Crystal  Theory  Volume of the unit cell (Z = 1) [Å³]
CsCl-type SmRh  PET-OMat-S (machine-learned potential)  42.91